KPbF3 (P213) | r2SCAN | hull distance: 42 meV per atom | E_coh: 3.93 eV per atom | mass per unit volume: 4.87 g/cm^3 | formation enthalpy with spin-orbit coupling: -2.599 eV per atom
BaCaBi4O8 (R3m) | r2SCAN | magnitude of C_Q(Ca): 2.10 MHz | highest zero-field quadrupole resonance frequency of the Ca nuclei: 0.451 MHz